Simulation summary

HSE06 predicts that PuI2F4 in P-1 has a theoretical band gap of 0.00 eV.
HSE06 gives copper cadmium gallium sulfide (CuCd2GaS4) in Cm a theoretical band gap of 1.14 eV.
r2SCAN predicts that zinc manganese scandium sulfide (ZnMnScS4) in Imma has a theoretical band gap of 0.00 eV.
HSE06 gives francium sodium iron chloride (FrNaFe2Cl8) in C2/m a theoretical band gap of 3.63 eV.
HSEsol gives Mg8Sn7CAs16 in I-4 a theoretical band gap of 1.24 eV.
r²SCAN+U predicts that lithium calcium copper fluoride (Li4CaCu3F12) in Im-3 has a theoretical band gap of 3.67 eV.
HSE06 predicts that rubidium actinium protactinium oxide (Rb4AcPa3O12) in Im-3m has a theoretical band gap of 0.00 eV.
WC gives calcium aluminum telluride (CaAl2Te4) in P4/nbm (-0.5% biaxial strain in the (001) plane) a theoretical band gap of 1.20 eV.
r2SCAN predicts that intermetallic Rh2PtCu3 in Pm has a theoretical band gap of 0.00 eV.
HSE06 predicts that KNaS3 in Cmc21 has a theoretical band gap of 2.34 eV.
r2SCAN gives intermetallic Zr2CuAl3 in P6/mmm a theoretical band gap of 0.00 eV.
HISS predicts that ordered ZnSn0.5Si0.5As2 in I-42m (+0.8% biaxial strain in the (001) plane) has a theoretical band gap of 1.06 eV.
HSE06 predicts that intermetallic Pd5Pt4 in I4/mmm has a theoretical band gap of 0.00 eV.
HISS predicts that molybdenum bromide (MoBr6) in P-31m (at 3 GPa) has a theoretical band gap of 0.70 eV.
HSE06 gives Ba3Ca3BiSb2H3 in R32 a theoretical band gap of 1.38 eV.
r2SCAN gives Co2C in Pnnm (+2.4% uniaxial strain along [100]) a theoretical band gap of 0.00 eV.
r2SCAN gives strontium lanthanum tungsten nitride (Sr3LaWN5) in P21/m a theoretical band gap of 1.94 eV.
r2SCAN predicts that strontium silver aluminum fluoride (Sr7Ag2Al6F34) in C2/m has a theoretical band gap of 3.79 eV.
HSE06 gives lithium copper palladium chloride (Li2CuPdCl6) in P1 a theoretical band gap of 2.04 eV.
HSE06 predicts that FeGa2TeO8 in Cmmm has a theoretical band gap of 0.57 eV.
HSE06 gives magnesium tellurite molybdate in P21212 a theoretical band gap of 4.19 eV.
HSE06 gives Al7PAs6 in R3m (on the lattice of Ga7PAs6) a theoretical band gap of 2.05 eV.
HSE06 gives intermetallic VMoPt12Pd2 in I4/mmm a theoretical band gap of 0.00 eV.
r2SCAN gives titanium vanadium oxide (TiV2O7) in C2 a theoretical band gap of 2.69 eV.